Within SCAN+rVV10, the magnesium zinc oxide MgZnO₂ (P4/mmm) is found to have a cell volume of 37.67 Å³ and a number of formula units Z of 1. V2TaGe6 (C222) was studied in MACE-MPA-0 (machine-learned potential), where its cell volume equals 275.2 Å³ and its number of formula units Z equals 2. the Hf-Au compound Hf₂Au (I4/mmm) was studied in revPBE, where its volume of the unit cell equals 124.6 Å³, its number of atoms in the cell equals 6 and its volume per atom equals 20.76 Å³. ScHfZr2Ti4 (Amm2) was studied in r²SCAN, where its cell volume equals 324.2 Å³ and its number of atoms in the cell equals 16. HfSiCSn (Pmm2) was studied in MACE-MPA-0 (machine-learned potential), where its conventional cell volume equals 150.1 Å³, its number of atoms in the cell equals 8 and its volume per atom equals 18.77 Å³. Within rVV10, AlBNP (P-6m2) is found to have a volume of the conventional unit cell (4 atoms) of 64.64 Å³ and a volume per atom of 16.16 Å³. Within PET-OMat-S (machine-learned potential), the Y-Ni-Ga compound YNi₂Ga (P6₃/mmc) is found to have a cell volume (Z = 2) of 131.2 Å³. Within r²SCAN, the iron aluminum carbide Fe₆Al₂C (P4/mmm) is found to have a cell volume (9 atoms) of 104.0 Å³.